DFT results

According to DFT-r2SCAN, WNi2Rh2 in C2/m has a L* (CIELAB colour) of 83, a redness (a*) of 1, a b* value of -1 and a CIELAB chroma of 2.